formula  symmetry  theory  result
Cd4HgSe2Te3  #160  Stillinger-Weber (force field)  unit cell volume (hexagonal axes) 940.5 Å³; number of formula units Z 3
PtHgSn  #216  PET-OMat-S (machine-learned potential)  unit cell volume 279.1 Å³; number of formula units Z 4